Zn2Si2As3P (C2), Al on Si's site, in the growth that favours it most; r2SCAN with HSE06 band edges; formation energy with Fermi level in mid gap -0.14 eV